Computed values

* CMoV (Cmmm): r²SCAN-L (remark: doubtful: it includes the strain energy of another functional's geometry) E_f -0.27 eV/atom
* K4OSe (P21/c): r²SCAN+rVV10 E_f -1.18 eV/atom
* Si3Y (I4/mmm): DFT-r2SCAN E_f -0.32 eV/atom
* As6Ca3Hf2Y (C2/m): DFT-r2SCAN E_f -1.40 eV/atom
* Al2AsP (P-3m1), 2 + 2 superlattice: DFT-r2SCAN E_f -0.37 eV/atom
* ZrPtAu (Cmcm): DFT-r2SCAN E_f -0.97 eV/atom
* C30H30Gd2N2O16 (P-1): r²SCAN+rVV10 E_f -0.65 eV/atom
* In2Yb (P63/mmc): DFT-r2SCAN E_f -0.58 eV/atom
* 2H-MoSe2 (P63/mmc): r²SCAN+rVV10 E_f -0.75 eV/atom; vs lab value: formation enthalpy -234.4 kJ/mol (298 K, fluorine combustion calorimetry)
* Cl5RbTl4 (Immm): r²SCAN+rVV10 E_f -1.40 eV/atom
* GeTa5 (Pnna): DFT-r2SCAN E_f -0.17 eV/atom
* Ni4InSn2Sb (I4/mmm): SOGGA11 E_f -0.06 eV/atom
* LiTbW2O8 (P2/c): DFT-r2SCAN E_f -2.75 eV/atom
* P2PbSi (I-42d): DFT-PBEsol E_f -0.03 eV/atom
* NbSbTi3 (P-1): DFT-r2SCAN E_f -0.29 eV/atom
* AuCaCu4 (F-43m): MS2 (remark: doubtful: it includes the strain energy of another functional's geometry) E_f -0.18 eV/atom
* Al2SnTe (I-42d): PET-OMat-S (machine-learned potential) E_f -0.10 eV/atom
* Na5CuO2S (P4/mmm): DFT-r2SCAN E_f -1.27 eV/atom
* Mg2Pd3Zr (P-3m1): DFT-r2SCAN E_f -0.70 eV/atom
* MgCd4Hg3Te8 (P3m1): PET-MAD-S 1.6+D3(BJ) (machine-learned potential) E_f -0.47 eV/atom
* BiBr2Cs (P4/mmm): DFT-r2SCAN E_f -1.04 eV/atom
* Ca2Au3Al5 (Cmc21): DFT-r2SCAN E_f -0.60 eV/atom
* CHfSZr (P63mc): PET-MAD-S 1.6 (machine-learned potential) E_f -1.57 eV/atom
* CoGeZr (Pnma): DFT-r2SCAN E_f -0.69 eV/atom
* ordered AlSb0.5P0.5 (I-42d): r²SCAN+rVV10 E_f -0.45 eV/atom
* MgCdSn2As4 (I-4): r²SCAN+rVV10 E_f -0.29 eV/atom
* AlBa3FO4 (I4/mcm): DFT-r2SCAN E_f -3.28 eV/atom
* Rh3Mg2In (P-3m1): MS1 E_f -0.54 eV/atom
* SnH2I2 (C2/m): r²SCAN+rVV10 E_f -0.25 eV/atom
* PdPtSi (P4/nmm): DFT-PBEsol E_f -0.68 eV/atom
* CFeTi (P-62m): DFT-r2SCAN E_f -0.39 eV/atom
* Cl4CuRh (P-1): r²SCAN+rVV10 E_f -0.83 eV/atom